Computed values

formula; symmetry; method; result
Ba2LaTaO6; No. 12; r2SCAN+D3(BJ); "cell volume (20 atoms) 321.0 Å³; volume per atom 16.05 Å³"
Li2MnSnS4; No. 33; DFT-r2SCAN; "unit cell volume 707.2 Å³; number of formula units Z 4"
BiSb3Te6; R3m; r2SCAN+D4; "cell volume (hexagonal axes, 30 atoms) 1012 Å³; volume per atom 33.72 Å³"
KLaSn2O6; Imm2; MACE-MPA-0+D3(BJ) (machine-learned potential); conventional cell volume (Z = 2) 268.5 Å³